Calculated properties

| Crystal | System | Method | Seebeck coefficient at 900 K (doping 1e+18 per cm³) [μV/K] | Seebeck coefficient at 900 K (doping 1e+19 per cm³) [μV/K] | Seebeck coefficient at 900 K (doping 1e+20 per cm³) [μV/K] | Seebeck coefficient at 900 K (doping 1e+21 per cm³) [μV/K] |
|---|---|---|---|---|---|---|
| β-Na$_2$S$_2$ | p-type carriers | r2SCAN+SOC | 813 | 615 | 417 | 221 |